Computed values

formula, symmetry, method, N(E) within ~0.4 eV of E_F [states/eV per atom], ΔH_mix relative to Ag₄AuSn (C2) and Pd₄AuSn (C2) [meV/atom]
SnAuPd₂Ag₂, P1, MS-B86bl, 0.331, -23.14